{"compound": "MoSnS4", "space_group": "#187", "method": "optB88-vdW", "unit-cell volume [Å³]": 123.1, "number of formula units Z": 1}
{"compound": "manganese(III) chloride (MnCl3)", "space_group": "#70", "method": "r2SCAN+U", "unit cell volume [Å³]": 1566, "number of formula units Z": 16}